Computed values

Q: What does r²SCAN give for a chlorine interstitial (Cl$_\text{i}$) in Zr$_{8}$CO$_{3}$ in C2/m, no. 12?
A: The change of the cell's net moment with one Cl atom added is 0.00 μB.